When the sodium ruthenium oxide NaRuO2 (C2/m) is calculated with SCAN, the ρ is 6.07 g/cm³ and the DOS at EF is 0.09 per eV per atom.
When the scandium titanium sulfide ScTiS (P4/nmm) is calculated with DFT-r2SCAN, the mean atomic volume is 18.2 Å^3/atom.
When TiSe2 (P63mc) is calculated with HSE06+D3(BJ), the lowest zone-center optical phonon frequency (negative if imaginary) is 30.06 cm^-1.
We ran DFT-HSE06 on the oxygen self-interstitial (O(i)) in 2H-CuInO2 (P63/mmc) and found that its ε(1+/0) − Ev is 0.67 eV and its Ec − ε(1+/0) is 1.01 eV.
When C16H16Cl2N2O3 (P-1) is calculated with r2SCAN+rVV10, the shortest H–O distance is 0.99 Å, the shortest H–N distance is 1.03 Å, the shortest C–H distance is 1.08 Å, the shortest C–O distance is 1.24 Å, the shortest C–N distance is 1.29 Å and the C–C nearest-neighbor distance is 1.38 Å.
When a hydrogen interstitial defect (H(i)) in strontium beryllium oxide SrBe3O4 (P-62c) (in the growth that favours it most) is calculated with r2SCAN with HSE06 band edges, the formation energy for EF in the middle of the band gap is 1.41 eV.
When C10H22Cl2CuN2O8S2 (P-1) is calculated with DFT-HSE06, the max. abs. magnetic moment per Cu atom (within atomic spheres) is 0.58 μB.
We ran DFT-r2SCAN on Ba3Pt2Ag4 (C2/m) and found that its DOS at EF is 0.32 per eV per atom.
When Zn5O4S (P63/mmc) is calculated with DFT-r2SCAN, the formation enthalpy is -1.24 eV per atom.
When a Ba2OTe(112) slab (P4/nmm) is calculated with r2SCAN+rVV10, the specific surface energy is 0.38 J m⁻².
We ran DFT-r2SCAN on the iron silicide Fe4Si7 (P-4c2) and found that its net spin moment is 0.36 μB/atom.
We ran MS0 on Ti3RuCoCu intermetallic (P4mm) and found that its electronic density of states near the Fermi level (within about 0.4 eV) is 0.827 states/eV per atom.
When BaSn intermetallic (Cmcm) is calculated with PBEsol+SOC, the energy below which phonons contribute half of the electrical resistivity at 77 K is 8.6 meV.
When the barium tin phosphide Ba3SnP3 (Pnma) is calculated with r2SCAN+rVV10, the mean atomic volume is 31.4 Å^3/atom.
We ran r2SCAN+rVV10 on the copper nickel tungsten sulfide Cu2NiWS5 (C2) and found that its ρ is 4.81 g/cm³, its signed distance to the hull of all other phases (positive above) is 153 meV atom⁻¹ and its cohesive energy Ec is 4.51 eV per atom.
We ran DFT-r2SCAN on ordered Hf0.5Ti1.5N (Amm2) and found that its modulus of rigidity is 112 GPa and its modulus of elasticity is 285 GPa.